Calculated properties

platinum diselenide/MoSTe heterobilayer / HSE06 with r2SCAN's spin-orbit shift / calculated E$_g$(MoSTe): 1.49 eV / calculated E$_g$(PtSe$_2$): 1.74 eV
PtSSe/tungsten sulfoselenide heterobilayer / HSE06 with r2SCAN's spin-orbit shift / calculated E$_g$(WSeS): 1.90 eV / calculated E$_g$(PtSSe): 2.11 eV
SnS on HfSe3 / HSE06 with r2SCAN's spin-orbit shift (remark: unreliable, as it has next to no gap) / calculated E$_g$(HfSe$_3$): 1.05 eV / calculated E$_g$(SnS): 2.13 eV
InSe on PtO2 / HSE06 with r2SCAN's spin-orbit shift / calculated E$_g$(PtO$_2$): 3.43 eV / calculated E$_g$(InSe): 2.39 eV
tin diselenide/antimonene heterobilayer / HSE06 with r2SCAN's spin-orbit shift (remark: unreliable, as it has next to no gap) / calculated E$_g$(antimonene): 1.466 eV / calculated E$_g$(SnSe$_2$): 1.452 eV
scandium oxybromide/bismuth telluroiodide heterobilayer / HSE06 with r2SCAN's spin-orbit shift / calculated E$_g$(BiTeI): 1.17 eV / calculated E$_g$(ScOBr): 4.83 eV
gallium germanium telluride/platinum disulfide heterobilayer / HSE06 with r2SCAN's spin-orbit shift / calculated E$_g$(PtS$_2$): 2.62 eV / calculated E$_g$(GaGeTe): 1.58 eV
platinum dioxide/tin disulfide heterobilayer / HSE06 with r2SCAN's spin-orbit shift / calculated E$_g$(SnS$_2$): 2.46 eV / calculated E$_g$(PtO$_2$): 3.43 eV
zirconium trisulfide/tungsten disulfide heterobilayer / HSE06 with r2SCAN's spin-orbit shift / calculated E$_g$(WS$_2$): 2.044 eV / calculated E$_g$(ZrS$_3$): 2.013 eV
lead(II) oxide/gallium germanium telluride heterobilayer / HSE06 with r2SCAN's spin-orbit shift / calculated E$_g$(GaGeTe): 1.58 eV / calculated E$_g$(PbO): 3.56 eV
hafnium nitride bromide/In2Se3-tet heterobilayer / HSE06 with r2SCAN's spin-orbit shift / calculated E$_g$(In$_2$Se$_3$-tet): 1.504 eV / calculated E$_g$(HfNBr): 2.972 eV
bismuth telluroiodide/hafnium nitride bromide heterobilayer / HSE06 with r2SCAN's spin-orbit shift / calculated E$_g$(HfNBr): 2.97 eV / calculated E$_g$(BiTeI): 1.17 eV
gallium germanium telluride/hafnium disulfide heterobilayer / HSE06 with r2SCAN's spin-orbit shift / calculated E$_g$(HfS$_2$): 2.01 eV / calculated E$_g$(GaGeTe): 1.58 eV
bismuth telluride/titanium nitride bromide heterobilayer / HSE06 with r2SCAN's spin-orbit shift (remark: unreliable, as it has next to no gap) / calculated E$_g$(TiNBr): 1.60 eV
PtSSe/MgAl$_2$Se$_4$ heterobilayer / HSE06 with r2SCAN's spin-orbit shift / calculated E$_g$(MgAl$_2$Se$_4$): 2.10 eV / calculated E$_g$(PtSSe): 2.11 eV
PtSTe/germanium monosulfide heterobilayer / HSE06 with r2SCAN's spin-orbit shift / calculated E$_g$(GeS): 2.38 eV / calculated E$_g$(PtSTe): 1.23 eV